With LAK, we obtain for IrNiPt2Si4 (space group Pm) a density of states within about 0.2 eV of the Fermi level of 0.230 states/eV per atom.
Calculations on AuCu4U (space group F-43m) with DFT-PBEsol yield a density of states within about 0.2 eV of the Fermi level of 1.800 states/eV per atom and a spin polarisation near the Fermi level of 81.08 %.
With vdW-DF3-opt1, we obtain for MoIr (space group P4/mmm) a density of states within about 0.2 eV of the Fermi level of 0.524 states/eV per atom and a mean Fermi velocity of 7.368 10⁵ m/s.
With hybrid DFT (HSE06), we obtain for Fe4Pd5 (space group I4/mmm) (remark: doubtful: it relaxed to a cell whose proportions differ from the given one's by over 8%) a density of states within about 0.2 eV of the Fermi level of 0.275 states/eV per atom, a spin polarisation near the Fermi level of -21.95 % and a largest spin moment on one atom of 3.584 μB.
Calculations on CNNbW (space group Pm) with DFT-PBEsol yield a density of states within about 0.2 eV of the Fermi level of 0.122 states/eV per atom.
Calculations on Zr2PdN (space group R-3m) with HSE12+SOC yield a density of states within about 0.2 eV of the Fermi level of 0.465 states/eV per atom and a mean Fermi velocity of 4.502 10⁵ m/s.
Calculations on Ta2NbC2Si (space group I4mm) with DFT (r2SCAN) yield a density of states within about 0.2 eV of the Fermi level of 0.221 states/eV per atom.
Calculations on ScZr2Al6 (space group P6/mmm) with optB88-vdW yield a density of states within about 0.2 eV of the Fermi level of 0.373 states/eV per atom.
With TM, we obtain for AgCu4Sn (space group F-43m) a density of states within about 0.2 eV of the Fermi level of 0.386 states/eV per atom.
Calculations on AuMn4Ta (space group F-43m) with vdW-DF-C09 yield a density of states within about 0.2 eV of the Fermi level of 1.291 states/eV per atom, a spin polarisation near the Fermi level of 46.08 % and a largest spin moment on one atom of 0.371 μB.
Calculations on BaN2Ta (space group R-3m) with r²SCAN+D3(BJ) yield a density of states within about 0.2 eV of the Fermi level of 0.344 states/eV per atom and a mean Fermi velocity of 6.105 10⁵ m/s.
Calculations on cubic Laves phase YCo2 (space group Fd-3m) (-0.8% biaxial strain in the (111) plane) with DFT-PBEsol yield a density of states within about 0.2 eV of the Fermi level of 1.326 states/eV per atom, a spin polarisation near the Fermi level of -39.15 %, a largest spin moment on one atom of 0.961 μB, an energy relative to the unstrained cell of 1.070 meV/atom and a mean in-plane stress, positive in tension of -1.300 GPa.
Calculations on Br3CoK (space group P63/mmc) (spin-unpolarized) with r²SCAN+rVV10 yield a density of states within about 0.2 eV of the Fermi level of 1.068 states/eV per atom.
With DFT-PBEsol, we obtain for Ga2LaNi4Y (space group P-6m2) (+3.6% isotropic strain within the (0001) plane) a density of states within about 0.2 eV of the Fermi level of 0.603 states/eV per atom, an energy relative to the unstrained cell of 27.72 meV/atom and a mean in-plane stress, positive in tension of 7.224 GPa.
Calculations on Ga3LaSc2 (space group P4/mmm) (+0.8% isotropic strain within the (001) plane) with hybrid DFT (HSE06) yield a density of states within about 0.2 eV of the Fermi level of 0.372 states/eV per atom, an energy relative to the unstrained cell of 1.057 meV/atom and a mean in-plane stress, positive in tension of 0.883 GPa.
With optPBE-vdW, we obtain for Cu2InGa (space group P4/mmm) a density of states within about 0.2 eV of the Fermi level of 0.362 states/eV per atom.
Calculations on D022 Pt3V (+3% biaxial strain in (100), no Poisson relaxation) with DFT (LDA) yield a density of states within about 0.2 eV of the Fermi level of 1.023 states/eV per atom, a mean Fermi velocity of 2.892 10⁵ m/s, a spin polarisation near the Fermi level of 24.20 % and a largest spin moment on one atom of 0.523 μB. Measurements on unstrained Pt3V (phase not stated) find an ordered moment of 1 μB (for V, 1.7 K, atomically ordered).
Calculations on BaLa2Ru (space group R3m) with DFT (r2SCAN) yield a density of states within about 0.2 eV of the Fermi level of 0.755 states/eV per atom.
With DFT (LDA), we obtain for NbCr7 (space group I4/mmm) a density of states within about 0.2 eV of the Fermi level of 0.676 states/eV per atom.
With DFT (r2SCAN), we obtain for FeIr2Cd3 (space group P4/mmm) (on the lattice of FeIr2Al3) a density of states within about 0.2 eV of the Fermi level of 0.417 states/eV per atom, a spin polarisation near the Fermi level of -46.82 % and a largest spin moment on one atom of 2.614 μB.
Calculations on Br4InOW (space group C2/m) (-3% isotropic strain within the (100) plane) with rev-vdW-DF2 yield a density of states within about 0.2 eV of the Fermi level of 0.796 states/eV per atom and a mean in-plane stress, positive in tension of -5.201 GPa.
Calculations on MnP-type zirconium monotelluride (space group Pnma) with TPSS yield a density of states within about 0.2 eV of the Fermi level of 0.426 states/eV per atom.
Calculations on LiMg2Zr (space group P4/mmm) with DFT (LDA) yield a density of states within about 0.2 eV of the Fermi level of 0.740 states/eV per atom and a mean Fermi velocity of 4.256 10⁵ m/s.
With DFT-PBEsol, we obtain for LaMg6Sc (space group P4/mmm) a density of states within about 0.2 eV of the Fermi level of 0.567 states/eV per atom.